Computed values

We ran DFT (r2SCAN) on ScAlTeO6 in P-31c and found that its strongest infrared line is 541 cm-1, its strongest infrared line's intensity is 2406 km/mol, its total infrared intensity is 8044 km/mol and its highest polar longitudinal frequency is 799 cm-1. When AgInO2(01-12) on top of TiO2(100) [P4_2/mnm] is calculated with r²SCAN+rVV10, the work of separation is 0.89 J/m², the shortest distance across is 1.85 Å and the interface dipole is -1.19 eV. We ran r²SCAN+rVV10 on C11H6N2O in P2_1/c and found that its distance to the next valence band is 0.00 eV. When Sn2AgSr2 in C2/m is calculated with DFT (r2SCAN), the bulk modulus is 41 GPa. We ran r²SCAN+rVV10 with HSE06 band edges on the Rb self-interstitial in Pd3Rb2Se4 in Fddd (remark: further charges may be stable) and found that its unpaired electrons (charge +1) is 0.00 and its unpaired electrons (charge 0) is 1. We ran r²SCAN+rVV10 with HSE06 band edges on O substituting for Se in GaSe2 in P1 (Wyckoff site 1a, (x, y, z) = (0.84, 0.42, 0.97), atomic chemical potentials minimizing the defect formation energy) and found that its formation energy with Fermi level at valence band top (charge +1) is 1.19 eV, its formation energy with Fermi level at valence band top (charge 0) is 1.04 eV, its formation energy with Fermi level at valence band top (charge -1) is 2.28 eV and its formation energy with Fermi level at valence band top (charge -2) is 4.13 eV. We ran DFT (r2SCAN) on Ta4Mo3Cr in P4/mmm and found that its magnetisation is 0.064 T and its spin polarisation at Fermi level is -21 %. When a (0001) film of Fe2Al (about 10 Å thick ({111} on the underlying cubic axes), with Co for the outermost Fe) is calculated with hybrid DFT (HSE06) (remark: doubtful), the work function is 4.19 eV. When the (110) surface of HfFe4Al8 in I4/mmm (ending in 2 Al over 2 Al and HfFe2) is calculated with DFT (r2SCAN), the work function is 4.49 eV. When ZrCu2Sb2O4Se2 in I4/mmm is calculated with DFT (r2SCAN), the states at Fermi level with spin-orbit coupling is 0.016 per eV per atom. When AgAuSn8 in C222 (+2% biaxial strain in the (100) plane, other dimensions held) is calculated with DFT (PBEsol), the mean in-plane stress, positive in tension is 2.403 GPa. We ran DFT (r2SCAN) on BaGd2Si2S8 in Cc and found that its energy above hull is 0.0 meV/atom, its cohesive energy is 5.01 eV/atom and its density is 4.03 g/cm³. We ran r²SCAN with HSE06 band edges on a Si(100) channel with an epitaxial BaxSr1−xO (x = 0.75) dielectric, with 0 added O atoms (remark: this method failed its lab check) and found that its hole barrier is 1.95 eV and its photoemission threshold is 1.47 eV. We ran DFT (r2SCAN) on the (11-20) face of ordered Hf0.5Ti0.5Ni in R-3m (thickness t = 6.2 Å) and found that its work function is 3.98 eV. We ran DFT (r2SCAN) on Pt7In in Fm-3m and found that its volume is 15.7 Å³/atom. When La3AuSi3 in Imm2 is calculated with DFT (r2SCAN) (remark: metallic, and in good metals electrons carry most of the heat), the bulk over shear modulus is 1.87, the longitudinal sound speed is 4.44 km/s, the transverse sound speed is 2.48 km/s, the mean sound speed is 2.76 km/s, the Debye temperature is 281 K and the minimum lattice thermal conductivity is 0.61 W/(m K). We ran DFT (r2SCAN) on calcium sulfate in I4_1/amd and found that its density is 3.05 g/cm³, its energy above competing phases is 16 meV/atom and its cohesive energy is 5.11 eV/atom. As measured, CaSO4 (Cmcm) has a cohesive energy of 2887.8 kJ/mol (298 K, standard enthalpy of atomisation). As measured, CaSO4 (orthorhombic, Cmcm) has a density of 2.96 g/cm³ (298 K). When Ga3V4 in I4/mmm is calculated with DFT (r2SCAN), the plasma frequency is 1.92 eV, the rms Fermi velocity is 1.55 ×10⁵ m/s, the resistivity times mean free path is 24.7 ×10⁻¹⁶ Ω m², the lowest plasma frequency is 0.50 eV, the highest plasma frequency is 2.33 eV and the resistivity times mean free path along best axis is 16.9 ×10⁻¹⁶ Ω m². We ran EAM (force field) on Ag2Pt3Pd3 in C2/m and found that its bulk modulus is 221 GPa. When CrCuBaTe3 in P2_1/m (T = 600 K) is calculated with r²SCAN+rVV10, the lattice thermal conductivity (a) is 0.63 W/(m K), the lattice thermal conductivity (b) is 1.4 W/(m K) and the lattice thermal conductivity (c) is 0.71 W/(m K). When ZnAgCa2F8 in P-1 is calculated with r²SCAN shifted to the HSE06 gap, the refractive index at 589 nm (at 46° from b) is 1.50, the refractive index at 589 nm (at 44° from c) is 1.60 and the refractive index at 589 nm (at 44° from b) is 1.65. We ran DFT (r2SCAN) on CoNb2Ge in P2_1/m and found that its shear modulus is 88.6 GPa, its Young's modulus is 228 GPa, its Poisson ratio is 0.28, its density is 8.44 g/cm³, its hydrostatic bulk modulus is 175 GPa and its universal anisotropy index is 1.2. When AlAg3Ca2 in P6_3/mmc is calculated with DFT (r2SCAN), the interband ε2 (3 eV) is 4.5 and the interband ε2 (5 eV) is 4.8. When Ca2Fe2As2N in C2/m is calculated with DFT (r2SCAN), the elastic constant (C46) is 0.3 GPa.